Calculated properties

Within HSE06, Fr4PoS (P4/mmm, no. 123) is found to have a calculated electronic band gap of 1.84 eV.
RbC (P-62m, no. 189) was studied in TASK, where its calculated electronic band gap equals 4.89 eV.
Within HSE06, Cs2Np2PuTe6 (C2/m) is found to have a calculated electronic band gap of 0.00 eV.
SbAlO3 (R3m, no. 160) was studied in HSE06, where its calculated electronic band gap equals 4.29 eV.
Within HSE06, MnPaAsO6 (P-31c, no. 163) is found to have a calculated electronic band gap of 4.07 eV.
ScGaI (P-3m1, no. 164) was studied in HSE06, where its calculated electronic band gap equals 0.00 eV.
GeSiC2 (P-4m2, no. 115) (biaxially strained by -1.2% in the (001) plane) was studied in HSE06, where its calculated electronic band gap equals 2.20 eV.
PbZnSSe (Cm) was studied in TASK, where its calculated electronic band gap equals 1.97 eV.